{"formula": "LaPtAu4", "sg": "No. 160", "xc": "r²SCAN", "plasma frequency [eV]": 4.04, "rms Fermi velocity ⟨v_F²⟩^(1/2) [×10⁵ m/s]": 4.70, "resistivity–mean free path product (ρλ) [×10⁻¹⁶ Ω m²]": 16.1, "lowest plasma frequency ω_p [eV]": 3.36, "largest principal plasma frequency [eV]": 4.34, "ρλ product along the best axis [×10⁻¹⁶ Ω m²]": 14.4}
{"formula": "K2CdGeO4", "sg": "I-4", "case": "(100) surface, 8.8 Å film", "xc": "r²SCAN", "calculated energy band gap [eV]": 2.58}
{"formula": "stannite Cu2CdSiTe4", "sg": "I-42m", "case": "(001) surface, ending in half a plane of Cu over 2 Te, from the bulk band edges", "xc": "r2SCAN+rVV10", "E_vac − E_VBM [eV]": 4.60}
{"formula": "SrEu2V2O8", "sg": "No. 166", "case": "Mössbauer hyperfine parameters of 151Eu", "xc": "r²SCAN", "Eu isomer shift relative to EuF3 [mm/s]": -11.7, "quadrupolar coupling constant at the Eu nucleus [mm/s]": -31.20, "V_zz at the Eu nucleus [×10²¹ V/m²]": -24.8, "quadrupole asymmetry parameter for europium": 0.00}
{"formula": "ordered Ba0.5Ca0.5PtSn", "sg": "No. 164", "xc": "r²SCAN", "imaginary part of the dielectric constant due to interband transitions at 0.5 eV": 18, "imaginary part of the dielectric constant due to interband transitions at 0.75 eV": 16, "imaginary part of the dielectric constant due to interband transitions at 1 eV": 15, "imaginary part of the dielectric constant due to interband transitions at 1.25 eV": 18, "imaginary part of the dielectric constant due to interband transitions at 1.5 eV": 11, "imaginary part of the dielectric constant due to interband transitions at 2 eV": 8.0}
{"formula": "Na2Li3CuO4", "sg": "No. 12", "xc": "r²SCAN", "NN Cu–O separation [Å]": 1.85, "NN Li–O separation [Å]": 1.95, "NN Na–O separation [Å]": 2.28}
{"formula": "Ni2PdF6", "sg": "No. 162", "xc": "r2SCAN+U", "Ni 3d orbital occupancy per atom": 8.1, "centroid of the occupied Ni 3d PDOS (E_VBM = 0) [eV]": -2.33, "Pd 4d orbital occupancy per atom": 8.3, "centroid of the occupied Pd 4d PDOS (E_VBM = 0) [eV]": -1.37, "F 2p orbital occupancy per atom": 5.7, "centroid of the occupied F 2p PDOS (E_VBM = 0) [eV]": -3.90}
{"formula": "Fe4Rh5Cu", "sg": "No. 123", "xc": "r²SCAN", "V_zz at the Cu nucleus [×10²¹ V/m²]": 1.29, "quadrupole asymmetry parameter for copper": 0.00, "Cu quadrupolar coupling magnitude [MHz]": 6.88, "highest Cu NQR frequency [MHz]": 3.44}
{"formula": "α-TeO2", "sg": "P41212", "case": "interstitial Li, in the growth that favours it most", "xc": "r2SCAN with HSE06 band edges", "remark": "further charges may be stable", "E_form (E_F at midgap) [eV]": 0.93}
{"formula": "KAgPtF6", "sg": "No. 149", "xc": "B3LYP", "calculated energy band gap [eV]": 4.37}
{"formula": "SrNiIn4", "sg": "No. 63", "xc": "r²SCAN", "average Bader volume of Sr [Å3]": 19.6, "average Bader volume of Ni [Å3]": 17.3, "average Bader volume of In [Å3]": 26.0}
{"formula": "Rb3NaIrO4", "sg": "C2/c", "xc": "r²SCAN", "heat of formation [eV atom⁻¹]": -1.37}
{"formula": "Zr2Sn3Se10", "sg": "C2/m", "xc": "r2SCAN+D3(BJ)", "unit-cell parameter a [Å]": 23.29, "lattice constant b [Å]": 3.807, "lattice parameter c [Å]": 9.153}
{"formula": "Rb4In2Te5", "sg": "P-1", "xc": "r2SCAN+rVV10", "incompressibility [GPa]": 15}
{"formula": "CrVO4-type VPO4", "xc": "HSE", "electronic part of the relative permittivity (ε_el)": 3.46, "refractive index n": 1.86, "birefringence δ": 0.142, "normal-incidence reflectivity from ε_∞": 0.091, "α_el [Å³ per formula unit]": 6.95}
{"formula": "C14H18BrNO3", "sg": "No. 2", "xc": "r2SCAN+rVV10", "average Bader volume of C [Å3]": 9.2, "average Bader volume of H [Å3]": 6.4, "average Bader volume of O [Å3]": 16.6, "average Bader volume of N [Å3]": 13.2, "average Bader volume of Br [Å3]": 35.7}